We ran HSE06+SOC on beta-K2Te2 [P63/mmc] and found that its undoped conductivity over relaxation time (600 K) is 2.9e-05 ×10¹⁸ per Ω m s and its undoped conductivity over relaxation time (900 K) is 0.0024 ×10¹⁸ per Ω m s.

When TaO2(OH) [P1] is calculated with r2SCAN, the mean Bader basin volume (Ta) is 9.2 Å³, the mean Bader basin volume (O) is 14.9 Å³ and the mean Bader basin volume (H) is 1.6 Å³.

We ran r²SCAN+rVV10 on indium gallium antimonide (InGa2Sb3) [Cc] (for T = 600 K) and found that its cubic forces at classical thermal displacements percent of harmonic is 25, its four phonon percent of heat carrying phonons scattering is 23 and its tunnelling percent of conductivity is 3.

We ran r²SCAN+rVV10 on cobalt iron ruthenium sulfide (Co2FeRuS5) [Cm] and found that its energy of formation is -0.4 eV/atom.

When C5H4Cl2OS2 [C2/c] is calculated with LDA (remark: doubtful: it includes the strain energy of another functional's geometry), the energy of formation is -0.3 eV/atom.

We ran HSE06 on Ta4Mo intermetallic [R-3m] and found that its lowest optical phonon at the zone centre (negative if imaginary) is 121.2 cm⁻¹.

When a V_N center in LiSi2N3 [Cmc21] (position 4a, x/a = 0, y/b = 0.23, z/c = 0.57) is calculated with DD-RSH-CAM (remark: further charges may be stable), the transition level above valence band (-1/-3) is 6.35 eV and the transition level below conduction band (-1/-3) is 1.31 eV.

We ran r²SCAN+U on bismuth iron chromium oxide (BiFeCr2O8) [C2/m] and found that its sizes of spin moments (with spin-orbit coupling, Fe) is 3.95 μB, its sizes of spin moments (with spin-orbit coupling, Cr) is 1.72 μB and its net spin moment (with spin-orbit coupling) is 1.00 μB per formula unit.

We ran r2SCAN on a random mixed crystal of CuAl0.125Ga0.875Se2 [I-42d] and found that its volume is 22 Å³/atom.

When cesium holmium thulium selenide (Cs2HoTmSe4) [P2/m] is calculated with r²SCAN+rVV10, the mean Bader charge (Cs) is 0.77 e, the mean Bader charge (Ho) is 1.91 e, the mean Bader charge (Tm) is 1.92 e and the mean Bader charge (Se) is -1.34 e.

When Ag2Au3Ga2 intermetallic [C2/m] is calculated with r2SCAN, the reflectance (450 nm) is 70 %, the reflectance (550 nm) is 74 %, the reflectance (633 nm) is 76 % and the reflectance (650 nm) is 76 %.

We ran r2SCAN on CuMg5O6 [C2/m] and found that its rms displacement along one axis at 298 K (Cu) is 0.064 Å, its rms displacement along one axis at 298 K (Mg) is 0.065 Å and its rms displacement along one axis at 298 K (O) is 0.066 Å.

We ran r2SCAN on L12 ErAl3 and found that its permittivity at 633 nm (ε1) is 6.7 and its permittivity at 633 nm (ε2) is 35.

When Pt7Al intermetallic [Fm-3m] (at 4 GPa) is calculated with r²SCAN+SOC (remark: doubtful), the density of states within about 0.2 eV of the Fermi level is 0.924 states/eV per atom.

When Yb2RhWO6 [C2/m] is calculated with r²SCAN+U, the spin polarisation of current is -100 %.

When CuSnSbS4 [Imma] is calculated with r2SCAN, the states at Fermi level with spin-orbit coupling is 0.20 per eV per atom.

We ran r²SCAN+rVV10 on amorphous Ta50Ba30Al20 oxide (remark: a learned potential made the glass; this method failed its lab check; its conductivities tend to be low) and found that its Allen-Feldman thermal conductivity (600 K) is 0.627 W/(m K).

We ran r²SCAN+U+rVV10 on potassium manganese chromium chloride (K2MnCrCl6) [I4/m] and found that its mean Bader basin volume (K) is 21.4 Å³, its mean Bader basin volume (Mn) is 11.1 Å³, its mean Bader basin volume (Cr) is 11.6 Å³ and its mean Bader basin volume (Cl) is 29.6 Å³.

When C6H13O3P [P21/m] is calculated with r²SCAN+rVV10, the calculated band gap is 6.3 eV.

We ran r²SCAN+rVV10 on amorphous Si88C7H5 (mass density 2.243 g cm⁻³) (remark: a learned potential made the glass) and found that its harmonic heat capacity (100 K) is 0.294 J/(g K), its harmonic heat capacity (150 K) is 0.465 J/(g K), its harmonic heat capacity (200 K) is 0.593 J/(g K), its harmonic heat capacity (250 K) is 0.683 J/(g K), its harmonic heat capacity (300 K) is 0.746 J/(g K) and its harmonic heat capacity (400 K) is 0.823 J/(g K).

We ran r²SCAN+U on Mg35Mn4GeO40 [Cm] and found that its largest atomic moment is 4.19 μB, its magnetisation is 0.00 T and its lead of parallel spins over the best other order is -54 meV per magnetic atom.

We ran r2SCAN on CaPt2ZnGa intermetallic [I-4m2] and found that its reflectance (450 nm) is 52 %, its reflectance (550 nm) is 53 %, its reflectance (633 nm) is 59 % and its reflectance (650 nm) is 60 %.

We ran r²SCAN+U on magnesium zinc cobalt fluoride (MgZnCoF6) [P-31c] (for T = 300 K) and found that its lattice thermal conductivity (a) is 6.8 W/(m K), its lattice thermal conductivity (b) is 6.8 W/(m K) and its lattice thermal conductivity (c) is 6.5 W/(m K).

We ran r²SCAN+SOC on free holes in magnesium vanadium oxide (Mg3V2O8) [R-3m] and found that its Seebeck coefficient at 300 K (doping 1e+18 per cm³) is 766 μV/K, its Seebeck coefficient at 300 K (doping 1e+19 per cm³) is 568 μV/K, its Seebeck coefficient at 300 K (doping 1e+20 per cm³) is 370 μV/K and its Seebeck coefficient at 300 K (doping 1e+21 per cm³) is 174 μV/K.